Calculated properties

indium gallium aluminum nitride (In3Ga4AlN8) (R3m), Pb substitutional on In (site 2 of 3), 1 out of 9 by TM (remark: doubtful: it includes the strain energy of another functional's geometry) -> substitution energy E_sub 2.15 eV
ordered Ga0.25Al0.75As (I-42m), Sn substitutional on Al (site 1 of 2), 1 out of 15 by r²SCAN (remark: doubtful) -> substitution energy E_sub 2.15 eV
famatinite Cu3SbS4 (I-42m), Ru substitutional on Sb, 1 out of 4 by HSE -> substitution energy E_sub 0.58 eV
K2TiNbO6 (P4mm), Mn substituting for Ti, 1 in 4 by vdW-DF-cx (remark: doubtful: it includes the strain energy of another functional's geometry) -> substitution energy E_sub 4.80 eV
tantalum niobium vanadium nitride (Ta2NbVN4) (P-6m2), Fe substitutional on vanadium, 1 out of 4 by PET-OMat-S (machine-learned potential) -> substitution energy E_sub 2.68 eV
Hf3C2Sn (P63/mmc), Cd substituting for Sn, 1 in 6 by SevenNet-l3i5 (machine-learned potential) -> substitution energy E_sub 0.89 eV
chalcopyrite CdGeP2 (I-42d), Se substituting for P, 1 in 16 by BEEF-vdW (remark: doubtful: it includes the strain energy of another functional's geometry) -> substitution energy E_sub 0.24 eV
Ta-Nb-Ru compound Ta2Nb2Ru (I4/mmm), Sc substitutional on Ta, 1 out of 10 by GGA-PBEsol -> substitution energy E_sub 0.05 eV
WMoS2Te2 (R3m), Br substituting for S (next to 3 Mo), 1 in 8 by rVV10 -> substitution energy E_sub 0.92 eV
Bi3InSe6 (Cm), Ge substituting for Bi (site 1 of 3), 1 in 9 by PET-OMat-S+D3(BJ) (machine-learned potential) -> substitution energy E_sub 0.49 eV
lanthanum vanadium nitride (LaVN2) (P31), O substitutional on N, 1 out of 18 by HSE (remark: doubtful: it includes the strain energy of another functional's geometry) -> substitution energy E_sub -1.93 eV
barium scandium phosphide (Ba2ScP2) (C2/c), As substitutional on P, 1 out of 12 by r²SCAN -> substitution energy E_sub -0.07 eV
Sr2Zn3InAl4 (C222), Ni substituting for Zn (4-fold site), 1 in 9 by HSE -> substitution energy E_sub -0.03 eV
hexagonal Ga2S3, Na substitutional on Ga (site 2 of 2), 1 out of 12 by PET-OMat-S+D3(BJ) (machine-learned potential) -> substitution energy E_sub 0.59 eV
ordered InP0.5As0.5 (Cm), Si substitutional on In (site 1 of 8), 1 out of 16 by SevenNet-l3i5 (machine-learned potential) -> substitution energy E_sub 0.47 eV
ordered Hf0.5Zr0.5Ir3 (P4/mmm), Ti substitutional on Zr, 1 out of 4 by GGA-PBEsol -> substitution energy E_sub 0.15 eV
alpha-FeMoO4 (C2/m), Bi substitutional on Fe (site 1 of 2), 1 out of 4 by OFR2 (remark: doubtful: it includes the strain energy of another functional's geometry) -> substitution energy E_sub 1.80 eV
CaSeO4 (Cmce), S substitutional on O (site 1 of 3), 1 out of 16 by optB86b-vdW (remark: doubtful: it includes the strain energy of another functional's geometry) -> substitution energy E_sub 2.69 eV
Zr2Ta4C5Si (Pm), Nb substituting for Ta (6-fold site), 1 in 8 by SevenNet-l3i5 (machine-learned potential) -> substitution energy E_sub 0.15 eV
ZrCo2BSi (I4mm), C substitutional on B, 1 out of 5 by PET-OMAD-S (machine-learned potential) -> substitution energy E_sub 1.16 eV
titanium molybdenum silicide (Ti4Mo2Si5) (C2/c), As substitutional on Si (next to 4 Mo, 2 Si and 4 Ti), 1 out of 20 by SOGGA11 (remark: doubtful: it includes the strain energy of another functional's geometry) -> substitution energy E_sub 0.13 eV
hexagonal CrSi2, Mo substitutional on Si, 1 out of 18 by r2SCAN+rVV10 (remark: doubtful: it includes the strain energy of another functional's geometry) -> substitution energy E_sub 2.89 eV
mercury zinc telluride (Hg3Zn4Te7) (P1), In substitutional on Zn (site 2 of 4), 1 out of 8 by HSE (remark: doubtful: it includes the strain energy of another functional's geometry) -> substitution energy E_sub 1.16 eV
Pt-Al compound PtAl5 (I4/mcm), Ir substitutional on Pt, 1 out of 4 by MACE-MPA-0 (machine-learned potential) -> substitution energy E_sub -0.33 eV
AuBiOS (Cmme), Mg substitutional on Bi, 1 out of 8 by r²SCAN -> substitution energy E_sub -2.40 eV
Nb4VRu (P4/mmm), Pt substituting for Ru, 1 in 4 by GGA-PBEsol -> substitution energy E_sub -0.14 eV
hafnium titanium aluminum carbide (HfTi5AlC3) (R3m), Zr substitutional on Hf, 1 out of 4 by rev-vdW-DF2 (remark: doubtful: it includes the strain energy of another functional's geometry) -> substitution energy E_sub 0.03 eV
wolframite-type ScTaO4, Ni substitutional on Ta, 1 out of 4 by r2SCAN+rVV10 -> substitution energy E_sub 10.70 eV
NbMo4 (I4/m), Hf substituting for Nb, 1 in 5 by r2SCAN+rVV10 -> substitution energy E_sub 0.05 eV
AlB2-type ScB2, Mo substitutional on Sc, 1 out of 18 by PET-MAD-S 1.6 (machine-learned potential) -> substitution energy E_sub 0.32 eV
Zr-Pt compound Zr5Pt3 (P63/mcm), Hf substitutional on Zr (8-fold site), 1 out of 20 by GGA-PBEsol -> substitution energy E_sub -0.01 eV
Cs2SrSn2S4 (C2/m), Al substituting for Sn, 1 in 6 by GGA-PBEsol (remark: doubtful) -> substitution energy E_sub -0.47 eV